Q: What does HSE give for CuMg₈Ni₁₅O₂₄ [Cm] (remark: the magnetic order is undecided)?
A: The net magnetic moment is 1.00 μB/formula unit.

Task: estimate the r²SCAN result for MnCuAuGa [F4̄3m].
Answer: net magnetic moment 4.09 μB/formula unit

Task: estimate the HSE result for GdRhSi [Pnma] (remark: other calculations of this phase find no net moment).
Answer: net magnetic moment 7.24 μB/formula unit

Task: estimate the r²SCAN result for UNi₃Al₂ [P6/mmm].
Answer: net magnetic moment 0.00 μB/formula unit

Q: What does GGA-PBEsol give for HoCo₃B₂ [P6/mmm] (remark: doubtful: the cells may be in different spin or electronic states, so their differences needn't come from the stated change; other calculations of this phase find no net moment)?
A: The net magnetic moment is 4.24 μB/formula unit.

Q: What does r²SCAN give for ScWGe2 [Immm]?
A: The net magnetic moment is 0.00 μB/formula unit.

Q: What does PW91 give for L10 NiFe [P4/mmm]?
A: The net magnetic moment is 3.23 μB/formula unit.

Q: What does r²SCAN give for In8PbSn2 [I4/mmm]?
A: The net magnetic moment is 0.00 μB/formula unit.

Task: estimate the HSE result for Zn2Ge2SbAs3 [C2].
Answer: net magnetic moment 0.00 μB/formula unit

Task: estimate the BEEF-vdW result for VAu2 [Cmcm] (remark: in its own antiferromagnetic order).
Answer: net magnetic moment 0.00 μB/formula unit

Task: estimate the r²SCAN result for NaLiMn3S4 [P-42m].
Answer: net magnetic moment 0.00 μB/formula unit

Task: estimate the GGA-PBEsol result for CdCoO2 [R-3m] (remark: other calculations of this phase find no net moment).
Answer: net magnetic moment 3.03 μB/formula unit

Q: What does LDA+U give for LiUO₃ [R3c] (remark: other calculations of this phase find no net moment)?
A: The net magnetic moment is 1.0 μB/formula unit.

Q: What does r²SCAN give for Sc2Ga3N5 [P2/m]?
A: The net magnetic moment is 0.00 μB/formula unit.

Task: estimate the HSE result for Li₂MnNb₂O₅ [R3m].
Answer: net magnetic moment 0.00 μB/formula unit

Task: estimate the PBE+U result for RbGdNb₂O₇ [P4/mmm] (remark: another spin order may be lower).
Answer: net magnetic moment 7.00 μB/formula unit

Task: estimate the r2SCAN+rVV10 result for Sn2BrF3 [Cmcm].
Answer: net magnetic moment 0.00 μB/formula unit

Q: What does r²SCAN give for SrLaAlGeO6 [P42/mmc]?
A: The net magnetic moment is 0.00 μB/formula unit.

Task: estimate the r2SCAN+rVV10 result for As₇Cl₃ [P3̄].
Answer: net magnetic moment 0.00 μB/formula unit

Q: What does r²SCAN give for Ba₈Ru₄TaW₃O₂₄ [Pm3̄m]?
A: The net magnetic moment is 1.00 μB/formula unit.

Q: What does GGA-PBEsol give for Ba₂MnTeO₆ [Fm3̄m] (remark: other calculations of this phase find no net moment)?
A: The net magnetic moment is 4.99 μB/formula unit.

Q: What does r2SCAN+rVV10 give for Al2AmSe4 [Cccm]?
A: The net magnetic moment is 7.0 μB/formula unit.

Task: estimate the rev-vdW-DF2 result for Na₅H₃O [Cm].
Answer: net magnetic moment 0.00 μB/formula unit

Q: What does GGA-PBE give for Fe₅PtNi₄ [Pmmm] (remark: another spin order may be lower)?
A: The net magnetic moment is 16.35 μB/formula unit.

Q: What does r2SCAN+rVV10 give for SrNi₅ [P6/mmm]?
A: The net magnetic moment is 2.52 μB/formula unit.

Q: What does r²SCAN give for Sr₂C₃ON₄(CO₃) [P1]?
A: The net magnetic moment is 0.00 μB/formula unit.

Task: estimate the r²SCAN result for CeMn₂Si₂ [I4/mmm] (remark: the magnetic order is undecided).
Answer: net magnetic moment 1.03 μB/formula unit

Q: What does HSE give for NaTaO₂ [P6̄m2]?
A: The net magnetic moment is 0.00 μB/formula unit.

Q: What does HSE give for Y₂CoMnO₆ [Cm]?
A: The net magnetic moment is 0.00 μB/formula unit.

Task: estimate the GGA-PBEsol result for Zr3TiFe2Al6 [R3m] (remark: another spin order may be lower).
Answer: net magnetic moment 2.93 μB/formula unit

Q: What does r²SCAN give for CaCoCrWSe6 [P-1] (remark: the magnetic order is undecided)?
A: The net magnetic moment is 0.9 μB/formula unit.

Task: estimate the r²SCAN result for Ti₆Al₂H [Fm3̄m].
Answer: net magnetic moment 0.00 μB/formula unit